crystal & symmetry & case & functional & remark & result \\
\hline
CuCrO2 & Cmcm & Cd substituting for Cu, 1 in 8 & HSE & doubtful & M$_{tot}$ per cell 0.500 Bohr magnetons; largest single-site spin moment (m$_{max}$) 2.840 Bohr magnetons \\
Nd$_3$TaO$_7$ & Cmcm & - & r²SCAN & - & conduction-band density-of-states effective mass 5.3 m₀; electron effective density of states (Nc) at 300 K 3e+20 per cm³; energy difference between the first and second conduction bands 0.02 eV; effective hole mass 1.9 m₀; density-of-states mass m$_d$* for holes 2.4 m₀; effective density of states for holes at T = 300 K 9.5e+19 per cm³ \\